Simulation summary

Compound; Symmetry; System; Method; Remark; Result
amorphous Ta₀.₅Pb₀.₄₅Ti₀.₀₅O₁.₈; -; -; DFT-r2SCAN; a learned potential made the glass; ε_s 21.6
HfVS4; C2/m; on the lattice of HfSnS4; LAK; -; net magnetization 0.17 μB/atom
dimanganese silicate olivine; -; -; DFT (LDA); -; "elastic modulus C33 261 GPa; elastic modulus C44 41.9 GPa; elastic modulus C66 33.7 GPa"
LaY6Sc2; P-62m; -; DFT-r2SCAN; -; "(ρλ)_max (worst transport axis) 50.3 ×10⁻¹⁶ Ω m²; spin polarization P of the electric current 20 %"
LaNiSn; C2/m; -; DFT-r2SCAN; -; electronic density of states at the Fermi level N(E_F) 0.71 per eV per atom
Ca₆I₃N₂P; C2/m; -; r2SCAN+rVV10; -; "distance between the nearest calcium and nitrogen atoms 2.51 Å; distance between the nearest calcium and phosphorus atoms 2.79 Å; distance between the nearest calcium and iodine atoms 3.16 Å"
As₄Fe₄Hf₃; Pm; -; DFT-r2SCAN; -; "arsenic 4p occupation number per atom 3.8; barycentre of the filled part of the As 4p band referenced to the Fermi energy -4.46 eV"
Bi2MnTe4; R-3m; -; BLYP; it relaxed far from the starting structure; E_f -0.19 eV/atom
Li(110)/VC(001); -; -; r2SCAN+rVV10; -; "work of separation W_sep 2.16 J/m^2; W_ad (capped at 2γ_metal) 1.10 J/m^2; Young contact angle θ_Y 0 deg; equilibrium interface separation d_eq 2.06 Å"
Cl₅FeTl₃; I4/mcm; -; DFT-r2SCAN; -; "largest atom-resolved magnetic moment 3.38 μ_B; saturation magnetic polarisation J_s 0.00 T; magnetic energy difference ΔE = E_other − E_FM (lowest-energy other order) -1 meV per magnetic atom"
MgPt₂Sb₂Zr; I-42d; at 300 K; DFT-r2SCAN; -; "lattice thermal conductivity (k_L) 7.9 W m-1 K-1; isotopically pure lattice thermal conductivity 8.0 W m-1 K-1; polycrystalline lattice thermal conductivity (100 nm grain size) 4.2 W m-1 K-1; thermal diffusivity due to phonons 4.3 mm²/s; heat capacity at constant volume (C_v) 1.84 MJ/(m³ K); anharmonic linewidth/frequency (heat-capacity-weighted, %) 0.73"
Al₂BIn₃P₆; P3m1; at 3 GPa; r2SCAN0; -; calculated band gap 1.43 eV